Calculated properties

At the r2SCAN level, Cu(BF4)F (C2/c, No. 15) shows a density of states effective mass for electrons of 15 m_0, a CB effective density of states at 300 K of 1.4e+21 cm^-3, an energy difference from the first conduction band to the next with the same spin of 4.17 eV, a hole mass of 18 m_0, a m_h* (DOS) of 23 m_0 and a VB effective density of states at 300 K of 2.9e+21 cm^-3. At the r2SCAN+rVV10 level, C16H14I2N2 (P21/c) shows a density of states effective mass for electrons of 5.7 m_0, a CB effective density of states at 300 K of 3.4e+20 cm^-3, an energy separation to the next conduction band of 0.00 eV, a hole mass of 3.2 m_0, a m_h* (DOS) of 6.4 m_0 and a VB effective density of states at 300 K of 4e+20 cm^-3. At the r2SCAN+rVV10 level, C8H14O12Zn (P-1) shows a density of states effective mass for electrons of 4.3 m_0, a CB effective density of states at 300 K of 2.2e+20 cm^-3, an energy separation to the next conduction band of 0.45 eV, a hole mass of 15 m_0, a m_h* (DOS) of 12 m_0 and a VB effective density of states at 300 K of 1e+21 cm^-3. According to r2SCAN+U, O3-lithium iron dioxide has a density of states effective mass for electrons of 8.4 m_0, a CB effective density of states at 300 K of 6.1e+20 cm^-3, an energy difference from the first conduction band to the next with the same spin of 0.90 eV, a hole mass of 2.8 m_0, a m_h* (DOS) of 6.4 m_0 and a VB effective density of states at 300 K of 4.1e+20 cm^-3. According to r2SCAN+rVV10, RbAgAl2Cl8 (P-3, No. 147) has a density of states effective mass for electrons of 0.47 m_0, a CB effective density of states at 300 K of 8e+18 cm^-3, an energy separation to the next conduction band of 1.69 eV, a hole mass of 7.6 m_0, a m_h* (DOS) of 12 m_0 and a VB effective density of states at 300 K of 1.1e+21 cm^-3. According to r2SCAN+rVV10, C10H12MoO2S4 (P-1, No. 2) has a density of states effective mass for electrons of 6.7 m_0, a CB effective density of states at 300 K of 4.4e+20 cm^-3, an energy separation to the next conduction band of 0.00 eV, a hole mass of 2.3 m_0, a m_h* (DOS) of 3.1 m_0 and a VB effective density of states at 300 K of 1.4e+20 cm^-3. At the r2SCAN level, AgCrSnS4 (Imma) shows a density of states effective mass for electrons of 0.37 m_0, a CB effective density of states at 300 K of 5.5e+18 cm^-3, an energy difference from the first conduction band to the next with the same spin of 0.11 eV, a hole mass of 1.3 m_0, a m_h* (DOS) of 3.0 m_0 and a VB effective density of states at 300 K of 1.3e+20 cm^-3. According to r2SCAN+rVV10, Rb3PrSm2Se6 (C2/m, No. 12) has a density of states effective mass for electrons of 1.3 m_0, a CB effective density of states at 300 K of 3.8e+19 cm^-3, an energy separation to the next conduction band of 0.33 eV, a hole mass of 0.77 m_0, a m_h* (DOS) of 1.4 m_0 and a VB effective density of states at 300 K of 4.4e+19 cm^-3. At the r2SCAN+U level, CrVO3 (P1, No. 1) shows a density of states effective mass for electrons of 8.8 m_0, a CB effective density of states at 300 K of 6.6e+20 cm^-3, an energy difference from the first conduction band to the next with the same spin of 0.04 eV, a hole mass of 9.5 m_0, a m_h* (DOS) of 6.2 m_0 and a VB effective density of states at 300 K of 3.9e+20 cm^-3. According to r2SCAN+rVV10, Rb2BeMnS4 (Fddd) has a density of states effective mass for electrons of 6.6 m_0, a CB effective density of states at 300 K of 4.3e+20 cm^-3, an energy difference from the first conduction band to the next with the same spin of 0.00 eV, a hole mass of 4.5 m_0, a m_h* (DOS) of 5.6 m_0 and a VB effective density of states at 300 K of 3.3e+20 cm^-3. According to r2SCAN+U, MnCr2SnO6 (R3, No. 146) has a density of states effective mass for electrons of 3.2 m_0, a CB effective density of states at 300 K of 1.4e+20 cm^-3, an energy difference from the first conduction band to the next with the same spin of 0.25 eV, a ΔE from CBM to opposite-spin CBM of 0.22 eV, a hole mass of 5.6 m_0 and a m_h* (DOS) of 8.3 m_0. At the r2SCAN+U level, Cu5MnF12 (C2/m) shows a density of states effective mass for electrons of 2.6 m_0, a CB effective density of states at 300 K of 1.1e+20 cm^-3, an energy difference from the first conduction band to the next with the same spin of 0.17 eV, a hole mass of 2.5 m_0, a m_h* (DOS) of 3.9 m_0 and a VB effective density of states at 300 K of 1.9e+20 cm^-3. According to r2SCAN, Ba3MgRuIrO9 (P-3m1, No. 164) has a density of states effective mass for electrons of 5.2 m_0, a CB effective density of states at 300 K of 3e+20 cm^-3, an energy difference from the first conduction band to the next with the same spin of 0.01 eV, a hole mass of 8.2 m_0, a m_h* (DOS) of 6.8 m_0 and a VB effective density of states at 300 K of 4.4e+20 cm^-3. At the r2SCAN+rVV10 level, Rb3AlAs2 (Ibam) shows a density of states effective mass for electrons of 0.19 m_0, a CB effective density of states at 300 K of 2e+18 cm^-3, an energy separation to the next conduction band of 1.28 eV, a hole mass of 0.96 m_0, a m_h* (DOS) of 1.4 m_0 and a VB effective density of states at 300 K of 4e+19 cm^-3. According to r2SCAN+rVV10, CsIn3Cl8 (P-3m1, No. 164) has a density of states effective mass for electrons of 0.54 m_0, a CB effective density of states at 300 K of 1e+19 cm^-3, an energy separation to the next conduction band of 1.10 eV, a hole mass of 5.5 m_0, a m_h* (DOS) of 6.6 m_0 and a VB effective density of states at 300 K of 4.3e+20 cm^-3. At the r2SCAN+U level, NaNi3O6 (C2/m, No. 12) shows a density of states effective mass for electrons of 3.1 m_0, a CB effective density of states at 300 K of 1.3e+20 cm^-3, an energy difference from the first conduction band to the next with the same spin of 0.16 eV, a ΔE from CBM to opposite-spin CBM of 0.28 eV, a hole mass of 17 m_0 and a m_h* (DOS) of 17 m_0. According to r2SCAN, PbCuAsO4 (P-1) has a density of states effective mass for electrons of 0.82 m_0, a CB effective density of states at 300 K of 1.9e+19 cm^-3, an energy separation to the next conduction band of 1.02 eV, a hole mass of 12 m_0, a m_h* (DOS) of 12 m_0 and a VB effective density of states at 300 K of 1.1e+21 cm^-3. At the r2SCAN+U level, Rh2O3(II)-type chromium sesquioxide shows a density of states effective mass for electrons of 8.5 m_0, a CB effective density of states at 300 K of 6.2e+20 cm^-3, an energy difference from the first conduction band to the next with the same spin of 0.00 eV, a hole mass of 10 m_0, a m_h* (DOS) of 14 m_0 and a VB effective density of states at 300 K of 1.3e+21 cm^-3. At the r2SCAN+rVV10 level, BaGd2S4 (Pnma, No. 62) shows a density of states effective mass for electrons of 0.63 m_0, a CB effective density of states at 300 K of 1.3e+19 cm^-3, an energy difference from the first conduction band to the next with the same spin of 0.23 eV, a hole mass of 1.2 m_0, a m_h* (DOS) of 1.5 m_0 and a VB effective density of states at 300 K of 4.8e+19 cm^-3. According to r2SCAN+rVV10, C18H36La2O18S6 (P-1, No. 2) has a density of states effective mass for electrons of 11 m_0, a CB effective density of states at 300 K of 9.7e+20 cm^-3, an energy separation to the next conduction band of 0.00 eV, a hole mass of 10 m_0, a m_h* (DOS) of 7.2 m_0 and a VB effective density of states at 300 K of 4.8e+20 cm^-3. According to r2SCAN, Ca6Ge2NF (Fm-3m) has a density of states effective mass for electrons of 0.36 m_0, a CB effective density of states at 300 K of 5.4e+18 cm^-3, an energy separation to the next conduction band of 0.00 eV, a hole mass of 0.13 m_0, a m_h* (DOS) of 0.49 m_0 and a VB effective density of states at 300 K of 8.5e+18 cm^-3. According to r2SCAN, Pb2Pm2O7 (Fd-3m, No. 227) has a density of states effective mass for electrons of 0.32 m_0, a CB effective density of states at 300 K of 4.6e+18 cm^-3, an energy separation to the next conduction band of 2.19 eV, a hole mass of 2.3 m_0, a m_h* (DOS) of 5.3 m_0 and a VB effective density of states at 300 K of 3.1e+20 cm^-3. At the r2SCAN+rVV10 level, Ag3TeS3I (R3m, No. 160) shows a density of states effective mass for electrons of 0.28 m_0, a CB effective density of states at 300 K of 3.7e+18 cm^-3, an energy separation to the next conduction band of 0.46 eV, a hole mass of 4.6 m_0, a m_h* (DOS) of 11 m_0 and a VB effective density of states at 300 K of 8.6e+20 cm^-3. According to r2SCAN+rVV10, CuAlCOCl4 (P-1) has a density of states effective mass for electrons of 16 m_0, a CB effective density of states at 300 K of 1.6e+21 cm^-3, an energy separation to the next conduction band of 0.00 eV, a hole mass of 22 m_0, a m_h* (DOS) of 16 m_0 and a VB effective density of states at 300 K of 1.7e+21 cm^-3.